* tetragonal Pr2O2Te(101) with an orthorhombic Ir3Si4(100) overlayer: r2SCAN+rVV10 with HSE06 band edges (remark: this method failed a lab check: a barrier's change between two metals on one substrate; 4f levels left out) electron barrier 1.15 eV, hole barrier 1.10 eV
* cubic BP(110) with a cubic NiMnSb(100) overlayer: r2SCAN+rVV10 with HSE06 band edges (remark: this method failed a lab check: a barrier's change between two metals on one substrate) electron barrier 1.40 eV, hole barrier 0.55 eV
* amorphous Si0.5Ti0.5O1.22N0.52 on GaN: r2SCAN with hybrid band edges (remark: a learned potential made the glass; this method failed a lab check: barrier for electrons) electron barrier 1.334 eV
* Si(001)/Gd3Si5 interface, with interfacial Sc: r2SCAN with HSE06 band edges (remark: this method failed its lab check; 4f levels left out) electron barrier 0.29 eV, hole barrier 0.83 eV
* GaSb(110)/Bi interface: r2SCAN with HSE06 band edges (remark: this method failed a lab check: a barrier's change between two contacts on one III–V crystal; this method failed a lab check: a barrier's change between two nitrides or other such compounds on Si or Ge) electron barrier 0.49 eV, hole barrier 0.05 eV [experimental value: Bi on GaSb: Schottky barrier for electrons 0.2 eV (300 K, n-type, highest reported value)]
* Fm-3m Pt(100) on C2/m Ga4GeO8(20-1): r2SCAN+rVV10 with HSE06 band edges (remark: this method failed a lab check: a barrier's change between two metals on one substrate) electron barrier -0.10 eV, hole barrier 4.35 eV
* monolayer MoS2 on Ag(100): r2SCAN+rVV10 with HSE06 band edges (remark: this method failed a lab check: a barrier's change between two contacts, against spectra) electron barrier 0.412 eV, hole barrier 1.67 eV
* Fddd TiGe2(111) on Pna21 ZnCl2(100): r2SCAN+rVV10 with HSE06 band edges (remark: this method failed a lab check: a barrier's change between two metals on one substrate) electron barrier 2.41 eV, hole barrier 3.16 eV
* cubic C(110) with an orthorhombic V2C(110) overlayer: r2SCAN+rVV10 with HSE06 band edges (remark: this method failed a lab check: a barrier's change between two metals on one substrate) electron barrier 3.99 eV, hole barrier 1.31 eV
* Si(001)/Ru2Si interface, with interfacial Ga: r2SCAN with HSE06 band edges (remark: this method failed its lab check) electron barrier 0.71 eV, hole barrier 0.41 eV
* InAlAs2(110)/Os interface: r2SCAN with HSE06 band edges (remark: this method failed a lab check: a barrier's change between two contacts on one III–V crystal; this method failed a lab check: a barrier's change between two nitrides or other such compounds on Si or Ge) electron barrier 0.0835 eV, hole barrier 1.28 eV
* tetragonal Cu2S(100) with an orthorhombic PtSi(101) overlayer: r2SCAN+rVV10 with HSE06 band edges (remark: this method failed a lab check: a barrier's change between two metals on one substrate) electron barrier 0.62 eV, hole barrier 0.70 eV
* Ni(001)/HfO2(101) (tetragonal zirconia type) interface: r2SCAN+rVV10 with HSE06 band edges electron barrier 2.45 eV [experimental value: Ni on HfO2: Schottky barrier for electrons 3.4 eV (ALD film on (100) Si, internal photoemission)]
* ZrN(100)/monolayer TiS3: r2SCAN+rVV10 with HSE06 band edges (remark: the sheet didn't stay whole; this method failed a lab check: a barrier's change between two contacts, against spectra) electron barrier 0.134 eV, hole barrier 0.982 eV
* monoclinic CaGa4O7(110) with a hexagonal ZrTe(10-10) overlayer: r2SCAN+rVV10 with HSE06 band edges (remark: this method failed a lab check: a barrier's change between two metals on one substrate) electron barrier 1.76 eV, hole barrier 2.72 eV
* Ca(111) on CaO(001) (rock salt structure): r2SCAN+rVV10 with HSE06 band edges electron barrier 1.34 eV
* monolayer MoSi2N4 on NiAl(110): r2SCAN+rVV10 with HSE06 band edges (remark: this method failed a lab check: a barrier's change between two contacts, against spectra) electron barrier 1.016 eV, hole barrier 1.361 eV
* 4H-SiC(0001)/PdCu3 interface: r2SCAN with HSE06 band edges (remark: this method failed its lab check) electron barrier 1.59 eV, hole barrier 1.54 eV
* GaN/Al0.5Ba0.5O0.76N0.33 interface: r2SCAN with hybrid band edges (remark: a learned potential made the glass; this method failed a lab check: barrier for electrons) electron barrier 1.021 eV
* cubic NaF(100) with a monoclinic Nb2Se3(10-1) overlayer: r2SCAN+rVV10 with HSE06 band edges (remark: this method failed a lab check: a barrier's change between two metals on one substrate) electron barrier 4.23 eV, hole barrier 4.61 eV
* Pnma Pt2Ge3(100) on P63/mmc MoTe2(0001): r2SCAN+rVV10 with HSE06 band edges (remark: this method failed a lab check: a barrier's change between two metals on one substrate) electron barrier 0.62 eV, hole barrier 0.59 eV
* Fm-3m TiN(100) on Ibam SiS2(110): r2SCAN+rVV10 with HSE06 band edges (remark: this method failed a lab check: a barrier's change between two metals on one substrate) electron barrier 0.328 eV, hole barrier 3.55 eV
* Ge(111)/Zr2Rh interface: r2SCAN with HSE06 band edges (remark: this method failed its lab check) electron barrier 0.48 eV, hole barrier 0.17 eV
* hexagonal MoS2(0001) with a hexagonal Ti3Se4(10-10) overlayer: r2SCAN+rVV10 with HSE06 band edges (remark: this method failed a lab check: a barrier's change between two metals on one substrate) electron barrier 0.346 eV, hole barrier 1.10 eV
* α-Ga2O3(0001)/VB2 interface: r2SCAN with HSE06 band edges (remark: this method failed its lab check) electron barrier 0.18 eV, hole barrier 4.44 eV
* LaPb3 on 3C-SiC(001): r2SCAN with HSE06 band edges (remark: this method failed its lab check) electron barrier 0.44 eV, hole barrier 1.78 eV
* α-FeSi2 on AlSb(001): r2SCAN with HSE06 band edges (remark: this method failed a lab check: a barrier's change between two contacts on one III–V crystal; this method failed a lab check: a barrier's change between two nitrides or other such compounds on Si or Ge) electron barrier 0.95 eV, hole barrier 0.62 eV
* monolayer MoSSe (Se side down) on Ru(11-20): r2SCAN+rVV10 with HSE06 band edges (remark: this method failed a lab check: a barrier's change between two contacts, against spectra) electron barrier 1.04 eV, hole barrier 0.908 eV
* monoclinic HfZrO4(102) [ferroelectric hafnia (210)] with a hexagonal Ti2AlN(0001) overlayer: r2SCAN+rVV10 with HSE06 band edges (remark: this method failed a lab check: a barrier's change between two metals on one substrate) electron barrier 1.31 eV, hole barrier 4.41 eV
* monoclinic Cu2SiSe3(010) with an orthorhombic Cu3Ge(001) overlayer: r2SCAN+rVV10 with HSE06 band edges (remark: this method failed a lab check: a barrier's change between two metals on one substrate) electron barrier 0.73 eV, hole barrier 0.68 eV
* InP(110)/La3In interface: r2SCAN with HSE06 band edges (remark: this method failed its lab check) electron barrier 0.28 eV, hole barrier 1.05 eV
* cubic Cs2ZrCl6(100) with a cubic HfN(100) overlayer: r2SCAN+rVV10 with HSE06 band edges (remark: this method failed a lab check: a barrier's change between two metals on one substrate) electron barrier 0.408 eV, hole barrier 4.52 eV